Simulation summary

compound  symmetry  system  method  remark  result
Ba5P9  Fdd2  -  r2SCAN+rVV10  -  mean atoms-in-molecules (AIM) charge on Ba 1.34 e; mean atoms-in-molecules (AIM) charge on P -0.75 e
CaAu5Ga2  Immm  -  r2SCAN meta-GGA  -  ρλ product along the least favorable axis 15.8 ×10⁻¹⁶ Ω m²
Cd2GeSiAs4  I-4  P substitutional on Si (PSi)  r2SCAN+rVV10 with HSE06 band edges  -  transition level ε(+/0) measured from the VBM 1.00 eV; transition level ε(+/0) measured down from the CBM 0.01 eV
Zn2HfO4  Imma  -  HISS  without LO-TO splitting  highest phonon wavenumber at q = 0 (without LO–TO splitting) 710 cm^-1
YOF  Fddd  -  r2SCAN meta-GGA  has imaginary modes; without LO-TO splitting  highest phonon wavenumber at q = 0 (without LO–TO splitting) 592 cm^-1
TlAlP4O12  C2/m  -  r2SCAN meta-GGA  -  ⟨V_Bader⟩(Tl) 29.4 Å³; ⟨V_Bader⟩(Al) 3.1 Å³; ⟨V_Bader⟩(P) 2.8 Å³; ⟨V_Bader⟩(O) 16.0 Å³
AcAgOSe  P4/nmm  -  HSE06 hybrid DFT  -  theoretical E_g 1.9 eV
Gd3CuO6  P-1  -  r2SCAN+U  -  volume magnetization μ_0M 0.00 T; energy of the lowest non-ferromagnetic order relative to the ferromagnetic state -3 meV per magnetic atom
V2SiO7  Pa-3  -  r2SCAN meta-GGA  -  V 3d orbital occupancy per atom 2.9; occupied V 3d band centre relative to the VBM -3.63 eV; Si 3p orbital occupancy per atom 0.7; occupied Si 3p band centre relative to the VBM -5.40 eV; O 2p orbital occupancy per atom 4.8; occupied O 2p band centre relative to the VBM -2.69 eV
SnP4O11  Cmce  -  r2SCAN meta-GGA  -  EFG V_zz (Sn) -10.9 ×10²¹ V/m²; electric field gradient asymmetry η at the tin nucleus 0.07
Cu2MoO5  C2/m  (10-1) surface  r2SCAN meta-GGA  -  surface energy per unit area 0.3 J m⁻²
amorphous indium-germanium-selenium (14 at.% In, 49 at.% Ge and 37 at.% Se)  -  -  r2SCAN with HSE06's shift  a learned potential made the glass  refractive index (1550 nm) 4.076
FeZn2Al  I4/mmm  -  r2SCAN meta-GGA  -  mean atoms-in-molecules (AIM) charge on Fe -0.63 e; mean atoms-in-molecules (AIM) charge on Zn -0.33 e; mean atoms-in-molecules (AIM) charge on Al 1.29 e
Lu2ScAlO6  C2/m  +3% uniaxial strain along [010]  r2SCAN meta-GGA  -  unit-cell edge length a 9.239 Å; unit-cell edge length b 5.526 Å; unit-cell edge length c 5.268 Å; density ρ 7.647 g/cm3; average nearest-neighbor distance ⟨d_NN⟩ 1.981 Å; distance from lutetium to the closest atom in its first coordination shell 2.154 Å
Ni5Zn2As  I4/mmm  -  r2SCAN meta-GGA  -  interband imaginary permittivity ε″ at 0.5 eV 53; interband imaginary permittivity ε″ at 0.75 eV 50; interband imaginary permittivity ε″ at 1 eV 46; interband imaginary permittivity ε″ at 1.25 eV 44; interband imaginary permittivity ε″ at 1.5 eV 34; interband imaginary permittivity ε″ at 2 eV 17
MgTlSb  Pnma  -  r2SCAN+rVV10  -  compression modulus 37 GPa